| formula | symmetry | theory | remark | result |
|---|---|---|---|---|
| Zn2Hg2SSe3 | P-421m | LDA | - | volume of the unit cell 382.9 Å³; number of formula units Z 2; volume per atom 23.93 Å³ |
| orthorhombic lanthanum indate | - | GGA-PBEsol | - | unit cell volume 278.7 Å³; number of atoms in the cell 20; volume per atom 13.93 Å³ |
| BInPSb | R3m | PBE+rVV10L | - | cell volume (hexagonal axes, Z = 3) 264.8 Å³ |
| FeO₆OsRb | P312 | r²SCAN+U | - | volume of the unit cell (Z = 1) 145.7 Å³ |
| Pt₃Yb | Pm3̄m | GGA-PBE | - | unit cell volume 69.12 Å³; number of atoms in the cell 4; volume per atom 17.28 Å³ |
| CsRbPtCl6 | F-43m | GGA-PBEsol | - | volume of the conventional unit cell (Z = 4) 1015 Å³; volume per atom 28.19 Å³ |
| PdTe₂ (palladium ditelluride) | Pa3̄ | GGA-PBE | - | unit-cell volume 297.2 Å³; number of atoms in the cell 12; volume per atom 24.77 Å³ |
| AlIrTaTc | P4₂/mmc | GGA-PBEsol | - | cell volume V (8 atoms) 117.5 Å³ |
| Al₂GaN₃ | Cmc2₁ | r²SCAN | - | cell volume V 257.3 Å³; number of atoms in the cell 24 |
| ordered Sn₀.₅Si₁.₅GeC | P3m1 | LDA | - | cell volume V (8 atoms) 133.4 Å³; volume per atom 16.67 Å³ |
| KNa3Ga6 | I4mm | r²SCAN | - | unit cell volume 484.7 Å³; number of formula units Z 2 |
| Hf₂MgNi₂ | P4/mbm | r²SCAN | - | conventional cell volume (Z = 2) 166.6 Å³; volume per atom 16.66 Å³ |
| PdW₄ | Fmmm | HSE | - | unit cell volume 310.9 Å³; number of formula units Z 4 |
| InPSZn | R3m | r²SCAN | - | unit-cell volume (hexagonal axes, Z = 3) 274.0 Å³ |
| SnSi9 | I-4m2 | GFN1-xTB (tight binding) | - | cell volume V 456.5 Å³; number of formula units Z 2; volume per atom 22.82 Å³ |
| c-indium(III) oxide | - | PBEsol, at 300 K with vibrations, on the crystal relaxed again in that | - | volume of the conventional unit cell (Z = 16) 1060 Å³ |
| Si₄VW | Cmmm | GGA-PBE | - | cell volume (Z = 2) 159.6 Å³ |
| BCRu | P6̄m2 | PET-OMat-S (machine-learned potential) | not the ground state | volume of the conventional unit cell 26.62 Å³; number of atoms in the cell 3 |
| K2TeCl4 | I4/mmm | r²SCAN | - | cell volume 437.5 Å³; number of atoms in the cell 14 |
| CoSc₂ | I4/mcm | LDA | - | unit cell volume (Z = 4) 205.4 Å³ |
| Be₂SSe | I4̄2d | HSE | - | cell volume V 249.8 Å³; number of formula units Z 4 |
| Al₂Cu | C2/m | r²SCAN | - | unit cell volume (Z = 4) 169.6 Å³ |
| Al₄As₄CdSe | R3m | r²SCAN | - | conventional cell volume (hexagonal axes, 30 atoms) 714.6 Å³ |
| hexagonal AlPdY | P6̄2m | SevenNet-l3i5 (machine-learned potential) | - | cell volume (Z = 3) 181.5 Å³ |